Calculated properties

| formula | symmetry | theory | result |
|---|---|---|---|
| Cu2MnGeTe2S2 | Fmm2 | r2SCAN | shortest Cu–S bond length 2.30 angstrom; shortest Ge–S bond length 2.31 angstrom; shortest Mn–S bond length 2.44 angstrom; shortest Ge–Te bond length 2.57 angstrom |
| Li$_6$FeO$_6$ | R$\bar{3}$ | r2SCAN+U | shortest Fe–O bond length 1.86 angstrom; shortest Li–O bond length 1.92 angstrom |